Calculated properties

When Ta₂Hf₃Mn₂O₁₃ (space group C2/m, #12) is calculated with PBE, the unit-cell volume is 557.2 Å³ and the number of atoms in the cell is 40.
When FeB2 (space group Pnma) is calculated with r²SCAN, the cell volume (12 atoms) is 84.96 Å³.
When NbCo6Ti5 (space group Cmmm) is calculated with PBEsol, the volume of the unit cell is 310.5 Å³ and the number of formula units Z is 2.
We ran EAM (force field) on Fe₃Co₂ (space group R3̄m, #166) and found that its conventional cell volume (hexagonal axes, Z = 3) is 170.9 Å³ and its volume per atom is 11.39 Å³.
When InCuO₂ (space group I4̄2d, #122) is calculated with PET-OMAD-S (machine-learned potential), the unit-cell volume is 217.6 Å³ and the number of formula units Z is 4.
We ran HISS+SOC on Al₅GaAg (space group P4/mmm, #123) and found that its unit cell volume (7 atoms) is 123.5 Å³.
We ran r2SCAN+rVV10 on Sn₃Cu₁₀ (space group P6₃/m, #176) and found that its unit cell volume is 355.7 Å³ and its number of atoms in the cell is 26.
We ran PET-MAD-S 1.6 (machine-learned potential) on ordered PbZr₀.₅Ti₀.₅O₃ (space group I4mm, #107) and found that its conventional cell volume (20 atoms) is 271.0 Å³.
We ran r²SCAN on Ta₇BiO₁₉ (space group P6̄c2, #188) and found that its cell volume V (54 atoms) is 673.4 Å³.
When Ga₂InGe₃ (space group P3̄m1, #164) is calculated with r²SCAN, the unit-cell volume is 1621 Å³ and the number of atoms in the cell is 72.
When Na5Cl4Br (space group R-3m) is calculated with PET-MAD-S 1.6+D3(BJ) (machine-learned potential), the cell volume (hexagonal axes, 30 atoms) is 665.0 Å³.
When Al₃BNP₃ (space group Cm, #8) is calculated with HSE06, the conventional cell volume is 248.4 Å³, the number of formula units Z is 2 and the volume per atom is 15.52 Å³.
When VGd (space group Cmcm, #63) is calculated with r²SCAN, the volume of the conventional unit cell is 3878 Å³ and the number of formula units Z is 80.
We ran HSE06 on Ga₂Mg₆N (space group Fm3̄m, #225) and found that its unit cell volume is 637.2 Å³, its number of formula units Z is 4 and its volume per atom is 17.70 Å³.
We ran PBE+D3(BJ) on Ga2PAs (space group P3m1) and found that its cell volume is 260.3 Å³ and its number of formula units Z is 3.
When LaSrAsS (space group R3m, #160) is calculated with HSE06, the unit cell volume (hexagonal axes, 12 atoms) is 346.9 Å³.